Calculations on Mn2Pd3 [I4/mmm] with MACE-MPA-0 (machine-learned potential) (remark: not the ground state) yield a unit cell volume of 153.3 Å³, a number of atoms in the cell of 10 and a volume per atom of 15.33 Å³. With PBEsol, we obtain for tantalum tungsten nitride (TaW2N3) [#155] a unit cell volume (hexagonal axes, 18 atoms) of 184.4 Å³.